{"compound": "SnAu2MgS4", "space_group": "No. 111", "method": "AFQMC on cohesion (with the RPA's size correction)", "auxiliary-field QMC cohesive energy E_coh [eV per atom]": 3.48, "correlation share of E_coh [%]": 47}
{"compound": "Cs4PH2I3", "space_group": "No. 42", "method": "AFQMC on cohesion (with the RPA's size correction)", "auxiliary-field QMC cohesive energy E_coh [eV per atom]": 2.78, "correlation share of E_coh [%]": 33}
{"compound": "strontium orthogermanate", "space_group": "No. 164", "method": "AFQMC on cohesion (with the RPA's size correction)", "auxiliary-field QMC cohesive energy E_coh [eV per atom]": 5.278, "correlation share of E_coh [%]": 36}